Computed values

With r2SCAN+rVV10, we obtain for SnPb3Se4 (space group Cm) (remark: doubtful: it includes the strain energy of another functional's geometry) an energy of mixing from SnSe and PbSe in the Pnma structure of 14.87 meV/atom.